Within rev-vdW-DF2, Ni₂SnPb₇ (C2) (remark: doubtful: it includes the strain energy of another functional's geometry) is found to have an energy of mixing from NiSn4 and NiPb4 in the I4/mmm structure of 2.114 meV/atom.